[EAM (force field)] TaMoCo (P3m1): unit cell volume = 45.24 Å³, number of formula units Z = 1
[BEEF-vdW] NiSc2S4 (C2/m) (remark: not the ground state): unit-cell volume (14 atoms) = 283.4 Å³, volume per atom = 20.24 Å³
[r2SCAN] Ba3Al6Si2O16 (C2): conventional cell volume = 809.5 Å³, number of formula units Z = 2
[MACE-MPA-0 (machine-learned potential)] Pb2LaTaO6 (R-3): conventional cell volume (hexagonal axes) = 479.4 Å³, number of atoms in the cell = 30
[r2SCAN] LaInTe2 (Amm2): unit-cell volume = 252.9 Å³, number of atoms in the cell = 8
[PBE+U] Li2VF5 (C2/c): unit cell volume (Z = 4) = 355.2 Å³, volume per atom = 11.10 Å³
[HSE06] thortveitite-type Mg2As2O7: unit-cell volume = 260.3 Å³, number of formula units Z = 2
[HSE06] PbCd3Se2Te2 (Cm): cell volume = 430.6 Å³, number of formula units Z = 2
[HSE06] Ga2AlN3 (P6_3mc): unit cell volume = 132.5 Å³, number of atoms in the cell = 12
[r2SCAN] CuAlCr4S8 (F-43m): volume of the unit cell (56 atoms) = 981.1 Å³
[PET-OMAD-S (machine-learned potential)] AgInGa (Ima2): unit cell volume = 236.4 Å³, number of formula units Z = 4
[r2SCAN] Ta5B2P (I4/mcm): volume of the unit cell (32 atoms) = 436.2 Å³